Calculated properties

Task: estimate the r²SCAN result for Hf2NbVGe2 in Immm.
Answer: bulk modulus 162 GPa